First-principles data

Hf₂Se₃Te (P3m1), neutral tellurium on the selenium site (Te_Se) (site 6 of 6), 36-atom cell, chemical potentials of the pure elements / rMS-RPBEl (remark: doubtful: it includes the strain energy of another functional's geometry) / formation energy 0.85 eV
karrooite (MgTi2O5) (Cmcm), neutral Mg vacancy, Mg-rich / r²SCAN / formation energy 8.71 eV